First-principles data

According to r2SCAN+rVV10, KMo3As3 (space group P6_3/m, hexagonal) has a density of 5.73 g/cm³, an energy above competing phases of 163 meV/atom, a cohesive energy of 4.24 eV/atom and a states at Fermi level of 0.80 per eV per atom. At the r2SCAN+rVV10 level, GeAs (space group I4mm, tetragonal) shows a density of 6.09 g/cm³, an energy above competing phases of 118 meV/atom, a cohesive energy of 3.50 eV/atom and a states at Fermi level of 0.23 per eV per atom. In the lab, GeAs (I4mm) shows a density of 6.1 g/cm³ (tetragonal high-pressure phase (distorted NaCl), quenched, X-ray density). According to r2SCAN, Cu2PtGe (space group P4/mmm, tetragonal) has a density of 12.25 g/cm³, a cohesive energy of 4.46 eV/atom and a states at Fermi level of 0.411 per eV per atom. According to r2SCAN, Cu3Mo4Te8Br3 (space group R3, rhombohedral) has a density of 6.58 g/cm³, an energy above competing phases of 69 meV/atom and a cohesive energy of 3.42 eV/atom. According to r2SCAN, CmNi2GeP (space group I4mm, tetragonal) has a density of 10.17 g/cm³, an energy above competing phases of -5 meV/atom, a cohesive energy of 4.91 eV/atom and a states at Fermi level of 0.41 per eV per atom. According to r2SCAN, Li2RhH2 (space group I4/mmm, tetragonal) has a density of 4.41 g/cm³, an energy above competing phases of 32 meV/atom, a cohesive energy of 3.04 eV/atom and a states at Fermi level of 0.22 per eV per atom. According to r2SCAN, LaMn2Ni3 (space group P6/mmm, hexagonal) has a density of 7.43 g/cm³, an energy above competing phases of 44 meV/atom, a cohesive energy of 4.30 eV/atom and a states at Fermi level of 0.57 per eV per atom. According to r2SCAN, LiV2ReO9 (space group P4/n, tetragonal) has a density of 3.97 g/cm³ and a cohesive energy of 5.60 eV/atom. At the r2SCAN level, K4SiO4 (space group C2/c, monoclinic) shows a density of 2.60 g/cm³, an energy above competing phases of -43 meV/atom and a cohesive energy of 4.37 eV/atom. At the r2SCAN level, Li2MgTiO4 (space group Pna21) shows a density of 2.80 g/cm³ and a cohesive energy of 5.46 eV/atom. At the r2SCAN+rVV10 level, LaRuI (space group P63/mmc) shows a density of 6.45 g/cm³, an energy above competing phases of 108 meV/atom, a cohesive energy of 5.01 eV/atom and a states at Fermi level of 0.56 per eV per atom. According to PBE, Y2Ta7Os3B8 (space group Pmmm, orthorhombic) (spin polarization neglected) has a density of 13.57 g/cm³, a cohesive energy of 7.64 eV/atom and a states at Fermi level of 0.28 per eV per atom. At the r2SCAN+rVV10 level, FeO2H (space group P6_3/mmc, hexagonal) shows a density of 4.19 g/cm³, an energy above competing phases of 94 meV/atom and a cohesive energy of 4.63 eV/atom. In experiments on FeO2H (goethite (α), Pnma), the density is 4.3 g/cm³ (natural mineral). At the r2SCAN level, Li5NbAl2 (space group R-3m, rhombohedral) shows a density of 2.40 g/cm³, an energy above competing phases of 203 meV/atom, a cohesive energy of 2.66 eV/atom and a states at Fermi level of 0.25 per eV per atom. According to r2SCAN, K2FeF4 (space group I4/mmm) has a density of 3.13 g/cm³, an energy above competing phases of 24 meV/atom and a cohesive energy of 4.18 eV/atom. According to r2SCAN+rVV10, TiP-type HfAs has a density of 10.75 g/cm³, an energy above competing phases of -187 meV/atom, a cohesive energy of 6.05 eV/atom and a states at Fermi level of 0.28 per eV per atom. At the r2SCAN level, M'-type LuTaO4 shows a density of 9.77 g/cm³, an energy above competing phases of -64 meV/atom and a cohesive energy of 7.47 eV/atom. As measured, LuTaO4 (phase not stated) has a density of 9.75 g/cm³. At the r2SCAN level, La2Ir2In (space group P4/mbm, tetragonal) shows a density of 10.84 g/cm³, a cohesive energy of 5.61 eV/atom and a states at Fermi level of 0.45 per eV per atom. At the r2SCAN+rVV10 level, Sr2SiSe3S (space group P2_1, monoclinic) shows a density of 4.22 g/cm³, an energy above competing phases of 5 meV/atom and a cohesive energy of 4.52 eV/atom. At the r2SCAN level, BiTaO4 (space group C2/c, monoclinic) shows a density of 9.03 g/cm³, an energy above competing phases of 9 meV/atom and a cohesive energy of 6.02 eV/atom. Measurements on BiTaO4 (phase not stated) find a density of 9.149 g/cm³ (from XRD lattice parameters). According to r2SCAN, NaCu3Fe4O12 (space group Im-3, cubic) has a density of 5.67 g/cm³, an energy above competing phases of -10 meV/atom, a cohesive energy of 4.53 eV/atom and a states at Fermi level of 0.19 per eV per atom. At the r2SCAN+U level, ZnNi3GaRuO8 (space group R3m, rhombohedral) shows a density of 6.13 g/cm³. According to r2SCAN, RbLiMg2F6 (space group P4/mmm, tetragonal) has a density of 3.31 g/cm³ and a cohesive energy of 4.60 eV/atom. According to r2SCAN, MnFe3N (space group P4/mmm, tetragonal) has a density of 7.04 g/cm³, an energy above competing phases of 57 meV/atom, a cohesive energy of 4.58 eV/atom and a states at Fermi level of 0.51 per eV per atom.